Computed values

Formula; Space group; Case; Theory; Remark; Result
Sr2ZnPdO5; Cmc21; interstitial H; r2SCAN with HSE06 band edges; -; "number of unpaired electrons per defect of charge +1 0.00; number of unpaired electrons per defect of charge 0 1; number of unpaired electrons per defect of charge -1 0.00"
orthorhombic CrB(111); -; B-terminated, with Cr beneath; r2SCAN; -; on-site magnetic moment μ of the outermost Cr atoms 1.45 μB
PuThP₂; R-3m, no. 166; -; r2SCAN; -; "closest Pu–P contact distance 2.89 angstrom; closest Th–P contact distance 2.92 angstrom"
InYLa; P6₃/mmc, no. 194; -; r2SCAN; -; "mean Bader atomic volume of lanthanum 28.7 Å³; mean Bader atomic volume of yttrium 20.7 Å³; mean Bader atomic volume of indium 42.7 Å³"
La16Au24Al7At; Cm; -; r2SCAN; -; mean atomic volume 24 Å³ per atom
RhCr₃V₄; P4/mmm, no. 123; -; r2SCAN; -; "Im ε_inter at ħω = 3 eV 29; Im ε_inter at ħω = 5 eV 9.2"
ScNiIrZn; Pmmm; -; r2SCAN; -; "magnitude of the Ni quadrupole coupling constant 11.4 MHz; highest Ni NQR frequency 5.93 MHz; main component Vzz of the EFG tensor at Zn 2.82 ×10²¹ V/m²; η of the EFG at Zn 0.68; magnitude of the Zn quadrupole coupling constant 8.33 MHz; highest Zn NQR frequency 2.32 MHz"
ZrV6P4; P-6m2; -; r2SCAN; metallic, and in good metals electrons carry most of the heat; "K/G 2.00; longitudinal sound velocity 7.22 km/s; shear-wave speed cs 3.95 km/s; average elastic wave velocity vm 4.41 km/s; Debye temperature 549 K; lower limit of lattice thermal conductivity 1.5 W/m·K"
B11 AgTi; -; at 300 kelvin; r2SCAN; -; "median heat-carrier speed in the most thermally conductive direction 1.9 km/s; median phonon scattering time for heat-carrying modes in the direction of best heat conduction 3.8 ps"
antiperovskite InTi₃C; -; -; r2SCAN+DMFT at 600 K with a fixed double counting; -; minimum of the magnetic-ion character at the VBM and at the CBM (DMFT, 0 if gapless or if the gap is set by a wide band) 0.00 %
Sc₂ZnO₄; Fd-3m, no. 227; -; rigid-ion Morse (force field); -; bulk modulus K 168 GPa
GaZn₃Pt₄(100); I4/mmm, no. 139; film thickness 6.0 Å; HSE06; -; work function Φ 4.6 eV
C6H10CdN4O8S2; P21/c; -; r2SCAN+rVV10; -; "hole effective mass along [001] 2.0 m_e; effective hole mass parallel to b 11 m_e; effective hole mass mh along the reciprocal axis a* 24 m_e"
CuBaP; P6₃/mmc, no. 194; -; r2SCAN; -; "Im ε_inter at ħω = 0.5 eV 0.30; Im ε_inter at ħω = 0.75 eV 0.01; Im ε_inter at ħω = 1 eV 0.04; Im ε_inter at ħω = 1.25 eV 0.43; Im ε_inter at ħω = 1.5 eV 5.8; Im ε_inter at ħω = 2 eV 16"
tetragonal perovskite VPbO₃; -; -; PBEsol; -; "density of states within about 0.4 eV of the Fermi energy 0.392 states/eV per atom; spin polarisation in the vicinity of the Fermi level 93.19 %; largest local spin magnetic moment μ_spin 0.961 μB"
PtSnS4; C2/m; holes; r2SCAN with spin–orbit coupling; -; "Seebeck coefficient α for a doping density of 1e+18/cm³ at 900 K 698 uV/K; Seebeck coefficient α for a doping density of 1e+19/cm³ at 900 K 505 uV/K; Seebeck coefficient α for a doping density of 1e+20/cm³ at 900 K 309 uV/K; Seebeck coefficient α for a doping density of 1e+21/cm³ at 900 K 135 uV/K"
SrCaYRuO6; Pc; at 600 K; r2SCAN; -; "κL 1.7 W/m·K; lattice thermal conductivity without isotope scattering 1.7 W/m·K; lattice thermal conductivity of a polycrystal with 100 nm grains 1.5 W/m·K; thermal diffusivity of the lattice 0.57 mm²/s; volumetric specific heat at constant volume 2.95 MJ/(m³ K); heat-capacity-weighted anharmonic linewidth (% of frequency) 6.4"
C₄H₅ON₂Br; P-1, no. 2; -; r2SCAN+rVV10; -; "mh* at 19° from [1−1−1] 2.7 m_e; effective hole mass at 25 degrees from the direction perpendicular to the a–c plane 3.3 m_e; mh* at 23° from [111] 5.4 m_e"
ZrGe; P63/mmc; started as wurtzite; r2SCAN; -; mean atomic volume 25 Å³ per atom
Mo₂Ca₂SrRa₃O₁₂; P-4m2, no. 115; -; r2SCAN shifted to the HSE06 gap; -; "photon energy at which the direct absorption coefficient reaches 1 μm⁻¹ 3.86 eV; calculated absorption onset relative to the band gap 0.42 eV; photon energy at which the direct absorption coefficient reaches 10 μm⁻¹ 3.99 eV; direct-transition absorption coefficient α(589 nm) 0.00 per μm; photovoltaic efficiency limit of a 0.5 μm film from direct optical transitions 0.4 %"
Ag2NpBr5; P1; -; r2SCAN+rVV10 shifted to the HSE06 gap; -; "zero-frequency electronic refractive index 2.03; optical dielectric constant 4.12; index of refraction at 589 nm 2.09; long-wavelength refractive-index anisotropy 0.044; birefringence (λ = 589 nm) 0.055; Abbe number Vd 21"
ScY₅N₆; C2/m, no. 12; -; PBEsol; -; "modulus of rigidity (Hill average) 131.3 GPa; polycrystalline Young's modulus (Hill) 315.3 GPa; isotropic Poisson ratio (VRH) 0.201; vL (polycrystal) 7.811 km/s; speed of sound (shear waves, polycrystal) 4.778 km/s; θD from elastic constants 654.8 K"
BiN₃S₄Cl₄; P-1, no. 2; -; r2SCAN+rVV10; -; "elastic constant C44 5.4 GPa; elastic constant C55 10.4 GPa; elastic constant C66 3.4 GPa; elastic constant C14 -0.4 GPa; elastic constant C15 -2.7 GPa; elastic constant C16 1.9 GPa"
SrGe₇P₁₂(11-20); R-3, no. 148; P-terminated, with P and SrGe beneath, from the bulk band edges; r2SCAN; -; surface ionisation energy 5.1 eV